Calculated properties

LDA gives SrC2-II [C2/c] a calculated band gap of 2.02 eV.
r2SCAN gives Al1 S5 Sc1 Sr2 [Cmc2_1] (remark: signs depend on the cell's orientation) a piezoelectric strain coefficient (d15) of 4.0 pC/N, a piezoelectric strain coefficient (d24) of -0.3 pC/N, a piezoelectric strain coefficient (d31) of -0.6 pC/N, a piezoelectric strain coefficient (d32) of 3.8 pC/N and a piezoelectric strain coefficient (d33) of -0.4 pC/N.
r2SCAN predicts that Co3 Mn4 Ni1 [I4/mmm] has a unscreened plasma energy of free electrons of 4.20 eV, a least unscreened plasma energy over polarisations of 4.08 eV, a lowest plasmon of 7.86 eV, a sunlight absorbed by an opaque piece of 45 %, a daylight through a 10 nm film of 22 % and a width of hyperbolic range of 0.00 eV.
r2SCAN gives Al2 La1 Ni4 Y2 [C2/m] an electrons per atom (filled shells, La 5d) of 2.3, a band centre from the Fermi level (filled shells, La 5d) of -2.45 eV, an electrons per atom (filled shells, La 4f) of 0.2, a band centre from the Fermi level (filled shells, La 4f) of -1.78 eV, an electrons per atom (filled shells, Y 4d) of 2.1 and a band centre from the Fermi level (filled shells, Y 4d) of -2.13 eV.